Simulation summary

AgCl3K in R-3c, No. 167 | r²SCAN+rVV10 | cell volume V (hexagonal axes, 30 atoms): 751.2 Å³
In4O7V2 in P-3m1, No. 164 | PET-MAD-S 1.6 (machine-learned potential) | cell volume V: 229.1 Å³ | number of formula units Z: 1
scheelite-type BaMoO4 in I41/a | vdW-DF | cell volume V (24 atoms): 432.7 Å³
Nb4Fe2In5 in P2/m | DFT-r2SCAN | cell volume V: 205.4 Å³ | number of atoms in the cell: 11
BaHgO2 in R-3m | DFT-r2SCAN | cell volume V (hexagonal axes, Z = 3): 287.0 Å³
AgBi2Sb in Pmmm | DFT-r2SCAN | cell volume V: 116.5 Å³ | number of formula units Z: 1
Sr2Zn3GaSn4 in P-4m2 | DFT-r2SCAN | cell volume V: 248.6 Å³ | number of atoms in the cell: 10
IrKP2 in I-42d, No. 122 | DFT-r2SCAN | cell volume V (Z = 4): 412.5 Å³
GeIrTi in F-43m, No. 216 | DFT-r2SCAN | cell volume V (Z = 4): 207.7 Å³
TiO2 in P6222 | DFT-PBEsol | cell volume V (Z = 3): 177.4 Å³ | volume per atom: 19.71 Å³
In2IrMgO6 in R3, No. 146 | DFT-r2SCAN | cell volume V (hexagonal axes, Z = 3): 348.0 Å³
AsITe in P3m1, No. 156 | rev-vdW-DF2 | cell volume V (3 atoms): 95.53 Å³